{"compound": "orthorhombic Au2Se4SnSr", "space_group": "I222", "system": "lithium substituting for strontium, in the growth regime where the defect forms most readily", "method": "r2SCAN+rVV10 with HSE06 band edges", "energy of formation for net charge 0 with the electron chemical potential at the VBM [eV]": 0.58, "energy of formation for net charge -1 with the electron chemical potential at the VBM [eV]": 0.62}
{"compound": "triclinic Mn3Nd2S12Sb4", "space_group": "P-1", "method": "HSE", "remark": "4f levels left out", "calculated energy gap [eV]": 1.7}
{"compound": "rhombohedral Bi3Se4", "space_group": "R-3m", "method": "r2SCAN+rVV10", "magnetic moment [μB/atom]": 0.0}
{"compound": "Rb2Hg3Br8", "space_group": "C2/m", "method": "r2SCAN+rVV10", "energy separation between the two highest valence bands [eV]": 0.11}
{"compound": "orthorhombic GeNV3", "space_group": "Cmcm", "method": "r²SCAN", "remark": "doubtful: it includes the strain energy of another functional's geometry", "formation energy per atom [eV atom⁻¹]": -0.8}
{"compound": "hexagonal BaSn3", "space_group": "P6_3/mmc", "method": "r²SCAN", "Ba 5d contribution to N(E_F) in states per eV per Ba atom": 0.30, "Sn 5s contribution to N(E_F) in states per eV per Sn atom": 0.052, "Sn 5p contribution to N(E_F) in states per eV per Sn atom": 0.36}
{"compound": "tetragonal Au2KO4", "space_group": "I4_1/a", "method": "r²SCAN", "Au atomic magnetic moment μ(Au) [μ_B]": 0.12, "O atomic magnetic moment μ(O) [μ_B]": 0.17}
{"compound": "trigonal ordered Mg0.5Hg0.5Se", "space_group": "P3m1", "system": "hydrogen in an interstitial position", "method": "r2SCAN+rVV10 with HSE06 band edges", "(+1/0) level relative to the valence band maximum [eV]": 1.14, "(+1/0) level's depth below the conduction band minimum [eV]": 0.01}
{"compound": "monolayer Sb2Te3 on Al(100)", "method": "r2SCAN+rVV10 with HSE06 band edges", "remark": "this method failed a lab check: a barrier's change between two contacts, against spectra", "n-type Schottky barrier height [eV]": -0.165, "p-type Schottky barrier height [eV]": 0.899}
{"compound": "monoclinic C7La4", "space_group": "P2_1/c", "method": "r²SCAN", "closest C–C contact distance [Å]": 1.32, "minimum lanthanum–carbon bond distance d_min [Å]": 2.57}
{"compound": "tetragonal La4O2Sb3Sr2", "space_group": "I4/mmm", "method": "r2SCAN+rVV10", "calculated energy gap [eV]": 0.0}
{"compound": "2H-tungsten(IV) telluride", "system": "rhenium substituting for tungsten, in the growth regime where the defect forms most readily", "method": "r2SCAN+rVV10 with HSE06 band edges", "energy of formation for net charge +1 with the electron chemical potential at the VBM [eV]": 0.31, "energy of formation for net charge -1 with the electron chemical potential at the VBM [eV]": 2.31}
{"compound": "rhombohedral CdGaSSb", "space_group": "R3m", "system": "gallium on the cadmium site, in the growth regime where the defect forms most readily", "method": "r2SCAN+rVV10 with HSE06 band edges", "remark": "further charges may be stable", "energy of formation for net charge +1 with the electron chemical potential at the VBM [eV]": 0.30, "energy of formation for net charge -1 with the electron chemical potential at the VBM [eV]": 2.04}
{"compound": "monoclinic Ba2PdSb2", "space_group": "C2/m", "method": "r2SCAN+rVV10", "number of electrons in occupied 5p states per Sb atom": 4.3, "E_F-referenced center of mass of the occupied Sb 5p partial DOS [eV]": -1.74}
{"compound": "rhombohedral CrFeNi3Pd", "space_group": "R3m", "method": "PET-OMat-S (machine-learned potential)", "remark": "not the ground state", "formation energy per atom [eV atom⁻¹]": 0.1}
{"compound": "trigonal FeMnZr", "space_group": "P3m1", "method": "PBEsol+DMFT at 600 K with a fixed double counting, paramagnetic", "DMFT bandgap E_g in the PM phase [eV]": 0.0, "DMFT mass enhancement 1/Z": 2.50, "DMFT-calculated electronic heat capacity coefficient per f.u. [mJ/(mol K²)]": 40.7, "DMFT local moment μ_loc (instantaneous) [μ_B]": 2.67, "DMFT local moment m_loc on long timescales [μ_B]": 1.80}
{"compound": "orthorhombic B4Zr3", "space_group": "Immm", "method": "r²SCAN", "formation energy per atom [eV atom⁻¹]": -0.9}
{"compound": "monoclinic CoSeO3·H2O", "space_group": "P2_1/c", "method": "r2SCAN+U+rVV10", "shear modulus G [GPa]": 23.8, "Young's modulus [GPa]": 58.3, "Poisson coefficient": 0.23, "theoretical density [g/cc]": 3.93, "bulk modulus of elasticity [GPa]": 28.2, "universal anisotropy factor A_U": 1.8}
{"compound": "orthorhombic MnOSSr", "space_group": "Cmc2_1", "method": "r²SCAN", "elastic constant C44 [GPa]": 21.7, "elastic constant C55 [GPa]": 22.2, "elastic constant C66 [GPa]": 41.8}
{"compound": "cubic SnS (stannous sulfide)", "space_group": "P2_13", "method": "r2SCAN+rVV10", "theoretical density [g/cc]": 4.71, "energy relative to competing phases [meV/atom]": 52, "cohesive energy [eV atom⁻¹]": 3.74, "expt.": "SnS (Pnma): density = 5.08 g/cm³ (288 to 298 K), cohesive energy = 682 kJ/mol, or 3.53 eV per atom (heats of formation)"}
{"compound": "monoclinic C13H18N4O3", "space_group": "C2/c", "method": "r2SCAN+rVV10", "formation energy per atom [eV atom⁻¹]": -0.3}
{"compound": "CaHfO3", "space_group": "R-3", "system": "electrons", "method": "r2SCAN+SOC", "thermoelectric power at 600 K and a carrier density of 1e+18 cm⁻³ [μV K⁻¹]": -732, "thermoelectric power at 600 K and a carrier density of 1e+19 cm⁻³ [μV K⁻¹]": -536, "thermoelectric power at 600 K and a carrier density of 1e+20 cm⁻³ [μV K⁻¹]": -353, "thermoelectric power at 600 K and a carrier density of 1e+21 cm⁻³ [μV K⁻¹]": -208}
{"compound": "monoclinic lanthanum orthotantalate", "system": "cobalt substituting for tantalum, in the growth regime where the defect forms most readily", "method": "r2SCAN with HSE06 band edges", "energy of formation for net charge -3 with the electron chemical potential at the VBM [eV]": 9.05, "energy of formation for net charge -4 with the electron chemical potential at the VBM [eV]": 13.93}
{"compound": "CsInSiO4", "space_group": "R-3", "method": "r2SCANh", "formation energy per atom [eV atom⁻¹]": -2.3}